First-principles data

| Compound | Space group | Case | Method | Upper cut-off frequency enclosing 50% of the integrated spectral thermal conductivity κ(ω) [cm-1] | Upper cut-off frequency enclosing 90% of the integrated spectral thermal conductivity κ(ω) [cm-1] |
|---|---|---|---|---|---|
| Cu₂MgSiSeS₃ | #8 | absolute temperature 600 K | r2SCAN meta-GGA | 35 | 90 |
| Na₃Ca₂BiO₆ | #70 | absolute temperature 300 K | r2SCAN meta-GGA | 54 | 167 |